DFT results

With r²SCAN, we obtain for Nb2Ru3Pt3 in Pmmm a n(Nb 4d) per atom summed over filled states of 4.1, a centre of gravity of the occupied Nb 4d states with respect to the Fermi energy of -3.37 eV, a n(Ru 4d) per atom summed over filled states of 7.3, a centre of gravity of the occupied Ru 4d states with respect to the Fermi energy of -2.69 eV, a n(Pt 5d) per atom summed over filled states of 8.8 and a centre of gravity of the occupied Pt 5d states with respect to the Fermi energy of -4.27 eV.

Calculations on Er2ReC2 in Pnma with r²SCAN yield a n(Er 5d) per atom summed over filled states of 2.0, a n(Re 5d) per atom summed over filled states of 5.6, a centre of gravity of the occupied Re 5d states with respect to the Fermi energy of -3.30 eV, a n(C 2p) per atom summed over filled states of 3.3 and a centre of gravity of the occupied C 2p states with respect to the Fermi energy of -3.48 eV.

With r2SCAN+U, we obtain for FeCr2IrO8 in Cmmm a n(Fe 3d) per atom summed over filled states of 5.6, a centre of gravity of the occupied Fe 3d states with respect to the Fermi energy of -6.00 eV, a n(Cr 3d) per atom summed over filled states of 4.0, a centre of gravity of the occupied Cr 3d states with respect to the Fermi energy of -3.06 eV, a n(Ir 5d) per atom summed over filled states of 6.3 and a centre of gravity of the occupied Ir 5d states with respect to the Fermi energy of -4.37 eV.

With r2SCAN+rVV10, we obtain for Na3Ca2USe6 in C2/m a n(U 6d) per atom summed over filled states of 2.7, a n(U 5f) per atom summed over filled states of 2.8, a barycentre of the filled part of the U 5f band referenced to the valence band edge Ev of -0.56 eV, a n(Se 4p) per atom summed over filled states of 4.9 and a barycentre of the filled part of the Se 4p band referenced to the valence band edge Ev of -1.43 eV.